Calculated properties

compound, symmetry, functional, lowest ω_opt(Γ) (< 0 if imaginary) [cm⁻¹]
Sc2ZnGeN4, "I-4, No. 82", PET-OMAD-S (machine-learned potential), 168.6